Calculated properties

Sc-Rh-Pd-Ga compound Sc$_2$RhPdGa$_4$ (Amm2, orthorhombic) by r2SCAN -> shear modulus 47.1 GPa, Young's modulus 125 GPa, Poisson ratio 0.33, density 7.21 g/cm³, hydrostatic bulk modulus 121 GPa, universal anisotropy index 0.95